DFT results

When ordered In₀.₂₅Al₀.₇₅As₀.₂₅Sb₀.₇₅ (Cm, No. 8) is calculated with DFT-HSE06, the unit cell volume is 462.1 Å³ and the number of atoms in the cell is 16.

We ran DFT-PBE on RuOCl₂ (Immm, No. 71) and found that its unit cell volume (Z = 2) is 176.1 Å³.